Calculated properties

## orthorhombic K₂Se₃ in Cmc2₁
an optimally tuned hybrid (PBE-based) results
tuned short-range exact-exchange mixing parameter: 36.4 %
mean-square spread of the Wannier orbital chosen for optimal tuning: 4.41 Å²

## γ-AgI
an optimally tuned hybrid (PBE-based) results
tuned short-range exact-exchange mixing parameter: 34.7 %
mean-square spread of the Wannier orbital chosen for optimal tuning: 5.78 Å²

## K2CdSiS4 in I-42m
an optimally tuned hybrid (PBE-based) results
tuned short-range exact-exchange mixing parameter: 33.8 %
mean-square spread of the Wannier orbital chosen for optimal tuning: 2.02 Å²

## SrCdO2 in R-3m
an optimally tuned hybrid (PBE-based) results
tuned short-range exact-exchange mixing parameter: 21.3 %
mean-square spread of the Wannier orbital chosen for optimal tuning: 1.64 Å²

## orthorhombic SiAsO₃F in Pnma
an optimally tuned hybrid (PBE-based) results
tuned short-range exact-exchange mixing parameter: 33.1 %
mean-square spread of the Wannier orbital chosen for optimal tuning: 0.84 Å²

## cubic LiSrAlF₆ in F4̄3m
an optimally tuned hybrid (PBE-based) results
tuned short-range exact-exchange mixing parameter: 47.2 %
mean-square spread of the Wannier orbital chosen for optimal tuning: 0.57 Å²

## orthorhombic K₂CuNbS₄ in Fddd
an optimally tuned hybrid (PBE-based) results
tuned short-range exact-exchange mixing parameter: 26.6 %
mean-square spread of the Wannier orbital chosen for optimal tuning: 2.22 Å²

## Cs3AuPb4 in Pmmn
an optimally tuned hybrid (PBE-based) results
tuned short-range exact-exchange mixing parameter: 27.9 %
mean-square spread of the Wannier orbital chosen for optimal tuning: 7.68 Å²

## defect chalcopyrite CdIn2Te4 in I-4
an optimally tuned hybrid (PBE-based) results
tuned short-range exact-exchange mixing parameter: 30.2 %
mean-square spread of the Wannier orbital chosen for optimal tuning: 3.43 Å²

## RbHgCrO4 in C2/m
an optimally tuned hybrid (PBE-based) results
tuned short-range exact-exchange mixing parameter: 18.5 %
mean-square spread of the Wannier orbital chosen for optimal tuning: 1.31 Å²